GaZn<sub>2</sub>AgO<sub>4</sub> [Aem2] was studied in MVS, where its strong-absorption onset (α = 10 μm⁻¹) equals 3.042 eV, its power reflection coefficient at 589 nm equals 12.52 %, its RI at 589 nm equals 2.046, its optical constant k at λ = 589 nm equals 0.279, its RI at 193 nm equals 2.009 and its optical constant k at λ = 193 nm equals 0.554.
Within HSE06 hybrid DFT, InZnAsSe [R3m] ((0001) in-plane biaxial strain of +1.5%) is found to have a strong-absorption onset (α = 10 μm⁻¹) of 2.601 eV, a power reflection coefficient at 589 nm of 25.43 %, a RI at 589 nm of 3.013, an optical constant k at λ = 589 nm of 0.242, a RI at 193 nm of 1.812 and an optical constant k at λ = 193 nm of 2.237.
Tl<sub>2</sub>SrBaI<sub>6</sub> [R3] (+1.5% [0001] uniaxial strain) was studied in r2SCAN meta-GGA, where its strong-absorption onset (α = 10 μm⁻¹) equals 4.171 eV, its power reflection coefficient at 589 nm equals 12.06 %, its RI at 589 nm equals 2.064, its optical constant k at λ = 589 nm equals 0.000, its RI at 193 nm equals 1.504 and its optical constant k at λ = 193 nm equals 1.381.
Within HSE06 hybrid DFT, BeZn5S4Te2 [R3] is found to have a strong-absorption onset (α = 10 μm⁻¹) of 4.077 eV, a power reflection coefficient at 589 nm of 18.82 %, a RI at 589 nm of 2.532, an optical constant k at λ = 589 nm of 0.002, a RI at 193 nm of 2.760 and an optical constant k at λ = 193 nm of 1.900.
Sn<sub>3</sub>P<sub>4</sub> [P-43m] ((111) in-plane biaxial strain of +1.6%) was studied in mBJ, where its strong-absorption onset (α = 10 μm⁻¹) equals 1.852 eV, its power reflection coefficient at 589 nm equals 38.53 %, its RI at 589 nm equals 4.090, its optical constant k at λ = 589 nm equals 0.840, its RI at 193 nm equals 1.222 and its optical constant k at λ = 193 nm equals 2.506.
Mg2PbZnTe4 [Pm] (+0.5% uniaxial strain along [100]) was studied in HSE06 hybrid DFT, where its strong-absorption onset (α = 10 μm⁻¹) equals 2.496 eV, its power reflection coefficient at 589 nm equals 27.80 %, its RI at 589 nm equals 3.231, its optical constant k at λ = 589 nm equals 0.019, its RI at 193 nm equals 1.697 and its optical constant k at λ = 193 nm equals 2.155.
Ta<sub>2</sub>SrO<sub>6</sub> [P4/mmm] was studied in r2SCANh, where its strong-absorption onset (α = 10 μm⁻¹) equals 4.694 eV, its power reflection coefficient at 589 nm equals 13.22 %, its RI at 589 nm equals 2.143, its optical constant k at λ = 589 nm equals 0.000, its RI at 193 nm equals 2.291 and its optical constant k at λ = 193 nm equals 1.115.
Within r2SCAN meta-GGA, LuCuO3 [Pbcm] is found to have a strong-absorption onset (α = 10 μm⁻¹) of 1.545 eV, a power reflection coefficient at 589 nm of 36.53 %, a RI at 589 nm of 2.711, an optical constant k at λ = 589 nm of 1.821, a RI at 193 nm of 1.946 and an optical constant k at λ = 193 nm of 0.452.
Within rev-vdW-DF2, montroydite (HgO) [Pnma] is found to have a strong-absorption onset (α = 10 μm⁻¹) of 2.462 eV, a power reflection coefficient at 589 nm of 23.80 %, a RI at 589 nm of 2.880, an optical constant k at λ = 589 nm of 0.253, a RI at 193 nm of 2.058 and an optical constant k at λ = 193 nm of 1.199. Experimentally, it has a refractive index of 2.5 (293 K).
GaAlSc<sub>2</sub>N<sub>4</sub> [Pm] ((2,2) superlattice) was studied in HSE06 hybrid DFT, where its strong-absorption onset (α = 10 μm⁻¹) equals 4.806 eV, its power reflection coefficient at 589 nm equals 17.82 %, its RI at 589 nm equals 2.461, its optical constant k at λ = 589 nm equals 0.000, its RI at 193 nm equals 3.240 and its optical constant k at λ = 193 nm equals 1.687.
SnAl<sub>2</sub>MgO<sub>6</sub> [P-3m1] was studied in r2SCAN meta-GGA, where its strong-absorption onset (α = 10 μm⁻¹) equals 5.399 eV, its power reflection coefficient at 589 nm equals 8.562 %, its RI at 589 nm equals 1.826, its optical constant k at λ = 589 nm equals 0.038, its RI at 193 nm equals 1.955 and its optical constant k at λ = 193 nm equals 0.249.
Within mBJ, GeF<sub>4</sub> [I-43m] (external pressure of 2 GPa) is found to have a strong-absorption onset (α = 10 μm⁻¹) of 9.867 eV, a power reflection coefficient at 589 nm of 1.548 %, a RI at 589 nm of 1.284, an optical constant k at λ = 589 nm of 0.000, a RI at 193 nm of 1.328 and an optical constant k at λ = 193 nm of 0.000.
Within r2SCANh, ZrHf<sub>3</sub>O<sub>8</sub> [Pm] is found to have a strong-absorption onset (α = 10 μm⁻¹) of 6.229 eV, a power reflection coefficient at 589 nm of 14.98 %, a RI at 589 nm of 2.263, an optical constant k at λ = 589 nm of 0.000, a RI at 193 nm of 3.031 and an optical constant k at λ = 193 nm of 0.222.
Ba3GeS4 [P4/mmm] was studied in HSE06 hybrid DFT, where its strong-absorption onset (α = 10 μm⁻¹) equals 2.232 eV, its power reflection coefficient at 589 nm equals 26.45 %, its RI at 589 nm equals 3.116, its RI at 193 nm equals 2.057 and its optical constant k at λ = 193 nm equals 0.869.
HgPbS [P3m1] was studied in DFT-LDA, where its strong-absorption onset (α = 10 μm⁻¹) equals 1.194 eV, its power reflection coefficient at 589 nm equals 48.67 %, its RI at 589 nm equals 4.641, its optical constant k at λ = 589 nm equals 2.084, its RI at 193 nm equals 0.716 and its optical constant k at λ = 193 nm equals 1.496.
InAgTe<sub>2</sub> [Pca2<sub>1</sub>] was studied in HSE06 hybrid DFT, where its strong-absorption onset (α = 10 μm⁻¹) equals 1.728 eV, its power reflection coefficient at 589 nm equals 33.03 %, its RI at 589 nm equals 3.322, its optical constant k at λ = 589 nm equals 1.079, its RI at 193 nm equals 1.685 and its optical constant k at λ = 193 nm equals 2.132. As measured, InAgTe2 (chalcopyrite, I-42d) has a refractive index of 3.4.